Calculated properties

With r²SCAN, we obtain for a Hf3Gd4O12(1-20) slab in #2 (terminated by O over O, O and O, from the bulk band edges) a surface ionisation energy of 6.33 eV.

Calculations on Ni4ZrMg3 in #123 with r²SCAN yield a total magnetic moment per atom of 0.00 μ_B/atom.

Calculations on In3PdTi2Zr10 in #25 (distant pair) with r2SCAN+SOC yield an electronic density of states near the Fermi level (within about 0.4 eV) of 1.042 states/eV per atom.

With r²SCAN, we obtain for Fe2OsAl in F-43m a largest site-resolved magnetic moment of 2.87 μB, a saturation magnetic polarisation Js of 1.34 T, an absolute spin polarisation at the Fermi level of 43 % and an energy advantage of parallel spin alignment over the best alternative arrangement of 5.3 meV per magnetic atom.

With r²SCAN, we obtain for lead hafnate in #55 an E(VB) − E(VB−1) of 0.00 eV.

Calculations on ZnZr2ScO in #123 with r²SCAN yield an ε2 at 0.5 eV excluding the intraband (Drude) term of 45, an ε2 at 0.75 eV excluding the intraband (Drude) term of 28, an ε2 at 1 eV excluding the intraband (Drude) term of 24, an ε2 at 1.25 eV excluding the intraband (Drude) term of 21, an ε2 at 1.5 eV excluding the intraband (Drude) term of 20 and an ε2 at 2 eV excluding the intraband (Drude) term of 19.

With r²SCAN, we obtain for IrYC in #131 a first-neighbor distance r(Ir–C) of 1.91 Å and a first-neighbor distance r(Y–C) of 2.56 Å.

With r²SCAN, we obtain for CsRb3K2F6 in C2/m a F 2p orbital occupancy per atom of 5.8 and a normalized first moment of the occupied F 2p projected density of states about the VBM of -0.44 eV.

Calculations on C10H12ClNO2 in P-1 with r2SCAN+rVV10 yield an elastic stiffness C11 of 16.1 GPa, an elastic stiffness C12 of 9.2 GPa, an elastic stiffness C13 of 7.2 GPa, an elastic stiffness C22 of 17.5 GPa, an elastic stiffness C23 of 5.5 GPa and an elastic stiffness C33 of 35.3 GPa.

With r2SCAN+rVV10 with HSE06 band edges, we obtain for N on O's site in tetragonal BiOCl in P4/nmm a number of unpaired spins in charge state +2 of 1, a number of unpaired spins in charge state +1 of 0.00 and a number of unpaired spins in charge state -1 of 0.00.

Calculations on MoWS4 in #187 with HSE06 + spin-orbit coupling yield a ratio of electrical conductivity to relaxation time at 900 K without doping of 0.0020 ×10¹⁸ per Ω m s.

With PET-MAD-S 1.6 (machine-learned potential), we obtain for Zn4CdHf in #123 a Hill-averaged shear modulus GH of 26.19 GPa, a Young's modulus (Voigt–Reuss–Hill average) of 71.26 GPa, a single-crystal elastic constant C11 of 110.8 GPa, a single-crystal elastic constant C12 of 79.43 GPa, a single-crystal elastic constant C13 of 71.55 GPa and a single-crystal elastic constant C33 of 102.5 GPa.

Calculations on Cu2Y2P3 in #12 with r²SCAN yield a volume of 17.9 Å³/atom.

Calculations on OsSc4Cl4 in #15 (at a temperature of 600 K) with r²SCAN yield a cubic anharmonic force as a percentage of the harmonic force at classical thermal displacements of 21, a 100 × τ_4ph⁻¹/τ_total⁻¹ for heat-carrying modes of 9 and a tunnelling contribution as a percentage of thermal conductivity of 23.

With r2SCAN+U, we obtain for FeNa6F8 in #71 a principal component of the electric field gradient at the iron site of 20.6 ×10²¹ V/m² and a ηQ(Fe) of 0.08.

Calculations on IrCo2B in #62 with r²SCAN yield a largest site-resolved magnetic moment of 1.66 μB, a saturation magnetic polarisation Js of 1.01 T, an absolute spin polarisation at the Fermi level of 59 % and an energy advantage of parallel spin alignment over the best alternative arrangement of 39 meV per magnetic atom.

With PBEsol+D3(BJ), we obtain for HgCu2SiSe4 in #121 (biaxial ε∥ = -4.5%, (001) plane) an elastic strain energy of 20.98 meV per atom and a direction-averaged in-plane stress σip (positive for tension) of -3.577 GPa.

With r2SCAN with HSE06 band edges, we obtain for a fluorine dopant on a selenium site (F(Se)) in SnHgCu2Se3S in #8 (2a site (0.61, 0, 0.2), most favorable growth conditions for the defect) (remark: further charges may be stable) a charge-state +1 formation energy (EF at the VB maximum) of 0.69 eV and a charge-state -1 formation energy (EF at the VB maximum) of 2.18 eV.

Calculations on AlMnY3S7 in #173 (at a temperature of 300 K) with r²SCAN yield a phonon thermal conductivity of 1.9 W/m·K, a κL (isotopically pure) of 1.9 W/m·K, a lattice contribution to the thermal conductivity with 100 nm grains of 1.4 W/m·K, a lattice thermal diffusivity (D_lat) of 1.0 mm²/s, a CV per unit volume of 1.80 MJ/(m³ K) and a heat-capacity-weighted phonon–phonon linewidth in per cent of frequency of 2.4.

With a calculation of effective masses (r2SCAN on HSE06's structure, without spin-orbit coupling), we obtain for Al4SiC4 in P63mc an energy separation between the CBM and the opposite-spin conduction band edge of 0.00 eV, a splitting between the lowest and next conduction bands at the conduction band minimum of 0.27 eV, a minimum energy spacing between the highest and second-highest valence bands near the band edge of 0.00 eV, a lowest hole effective mass in any crystal direction of 1.70 m_0, a highest hole effective mass in any crystal direction of 16.91 m_0 and an energy separation between the VBM and the opposite-spin valence band edge of 0.00 eV.

With r2SCAN+U, we obtain for Ti2VO6H in #14 an elastic stiffness C44 of 89.7 GPa, an elastic stiffness C55 of 76.4 GPa, an elastic stiffness C66 of 77.5 GPa, an elastic stiffness C15 of -8.4 GPa, an elastic stiffness C25 of 25.8 GPa and an elastic stiffness C35 of -16.9 GPa.

Calculations on double perovskite IrCuSr2O6 with r²SCAN yield an ab-plane effective electron mass of 1.4 m_0 and an electron effective mass along the c axis of 8.1 m_0.

With HSE, we obtain for a stannite SnCdAg2S4(102) slab (terminated by SnCdAg2S4 over SnCdAg2S4, from the bulk band edges) a conduction band minimum below the vacuum level of 5.05 eV.

With r²SCAN, we obtain for ZrScCuSe4 in #74 (at a temperature of 600 K) a 50% thermal conductivity accumulation frequency of 35 cm^-1 and a 90% thermal conductivity accumulation frequency of 100 cm^-1.